DFT results

Compound	Symmetry	Theory	Result
Zn₂SeS	P4̄m2, tetragonal	PET-OMat-S+D3(BJ) (machine-learned potential)	unit cell volume 84.07 Å³; number of atoms in the cell 4
BeZn3Te3S	Cm	r²SCAN	unit cell volume (16 atoms) 392.3 Å³